| Compound | Symmetry | Theory | Result |
|---|---|---|---|
| ScAl₂Si | Cmcm, #63 | PBEsol | cell volume (Z = 4) 268.5 Å³ |
| roterbärite (CuPdBiSe₃) | - | PBEsol | unit cell volume (24 atoms) 526.7 Å³ |
| ordered Cs₀.₇₅Rb₀.₂₅Se₃ | P1, #1 | HSE06 | volume of the unit cell (16 atoms) 596.2 Å³ |
| IrCo5Al6 | Cmmm | r2SCAN | cell volume (Z = 2) 280.3 Å³ |
| Mn₄FeAl₅ | P4/mmm, #123 | MACE-MPA-0 (machine-learned potential) | volume of the unit cell 130.2 Å³; number of formula units Z 1; volume per atom 13.02 Å³ |
| PdNi7 | P-6m2 | MACE-MPA-0 (machine-learned potential) | unit-cell volume (Z = 1) 92.34 Å³ |
| PdCu5Zn6 | P-3m1 | r2SCAN | conventional cell volume 152.9 Å³; number of atoms in the cell 12 |
| CsRbK₂CdAs₂ | R3m, #160 | B1WC | conventional cell volume (hexagonal axes) 864.2 Å³; number of atoms in the cell 21; volume per atom 41.15 Å³ |
| MgSc₄AgZn₂ | R-3m, #166 | PBEsol | unit cell volume (hexagonal axes, 24 atoms) 463.8 Å³ |
| CsCo2P2 | I4/mmm | GAM | cell volume (10 atoms) 203.6 Å³ |
| Nb₂S₉ | C2, #5 | HSEsol | unit cell volume 611.4 Å³; number of formula units Z 2; volume per atom 27.79 Å³ |
| Zn₃AsClI₂ | Pm, #6 | PBEsol | volume of the unit cell (Z = 1) 196.7 Å³; volume per atom 28.10 Å³ |